First-principles data

Crystal, Symmetry, Case, Theory, "Near-Fermi-level density of states (DOS, window half-width ≈ 0.2 eV) [states/eV per atom]"
Ni2Se3, R-3, -0.5% isotropic strain within the (0001) plane, rMS-RPBEl, 0.585
BaAgSi3, I4mm, -, r2SCAN+SOC, 0.214
(010)-oriented ZrNbSi surface, Pnma, 5.4-Å-thick slab, r²SCAN, 0.813
BaZnSi3, I-4m2, at the lattice parameters of BaZnAl3, r2SCAN+D4+SOC, 0.384